DFT results

According to r2SCAN, AlBS4Zn (I-4, No. 82) has a Fröhlich coupling constant for electrons of 0.82, a large-polaron binding energy Ep (electrons) of 38.3 meV, a mp* (large electron polaron) of 0.588 m₀, a hole Fröhlich coupling constant α of 1.33, a binding energy of the large hole polaron of 62.3 meV and a m_pol* (large hole polaron) of 1.637 m₀.
At the r2SCAN+rVV10 level, AsO8Tl2V (Amm2, No. 38) shows a Fröhlich coupling constant for electrons of 1.60, a large-polaron binding energy Ep (electrons) of 79.9 meV, a mp* (large electron polaron) of 0.532 m₀, a hole Fröhlich coupling constant α of 3.50, a binding energy of the large hole polaron of 180.0 meV and a m_pol* (large hole polaron) of 4.237 m₀.